crystal & symmetry & theory & result \\
\hline
C9H6O4 & P2_1/c & r2SCAN+rVV10 & ⟨V_Bader⟩(C) 8.3 Å3; ⟨V_Bader⟩(H) 6.2 Å3; ⟨V_Bader⟩(O) 15.4 Å3 \\
PdCu2 & C2/m & r²SCAN & ⟨V_Bader⟩(Pd) 15.6 Å3; ⟨V_Bader⟩(Cu) 11.3 Å3 \\
TaNi5Zn2 & I4/mmm & r²SCAN & ⟨V_Bader⟩(Ta) 12.4 Å3; ⟨V_Bader⟩(Ni) 11.9 Å3; ⟨V_Bader⟩(Zn) 11.3 Å3 \\
ScZr2Cu & P4mm & r²SCAN & ⟨V_Bader⟩(Sc) 13.6 Å3; ⟨V_Bader⟩(Zr) 22.7 Å3; ⟨V_Bader⟩(Cu) 21.9 Å3 \\
BaSnF4 & Amm2 & r²SCAN & ⟨V_Bader⟩(Ba) 24.9 Å3; ⟨V_Bader⟩(Sn) 22.3 Å3; ⟨V_Bader⟩(F) 16.1 Å3 \\
FrEuSb & P4/nmm & r2SCAN+rVV10 & ⟨V_Bader⟩(Fr) 50.1 Å3; ⟨V_Bader⟩(Eu) 25.6 Å3; ⟨V_Bader⟩(Sb) 61.4 Å3 \\
Li4Ni3Mn3Te2O16 & Cm & r2SCAN+U & ⟨V_Bader⟩(Li) 3.0 Å3; ⟨V_Bader⟩(Ni) 8.7 Å3; ⟨V_Bader⟩(Mn) 7.5 Å3; ⟨V_Bader⟩(Te) 8.9 Å3; ⟨V_Bader⟩(O) 13.0 Å3 \\
Ba5Ca2Ta3O15 & I4/m & r²SCAN & ⟨V_Bader⟩(Ba) 23.0 Å3; ⟨V_Bader⟩(Ca) 10.8 Å3; ⟨V_Bader⟩(Ta) 9.0 Å3; ⟨V_Bader⟩(O) 14.1 Å3 \\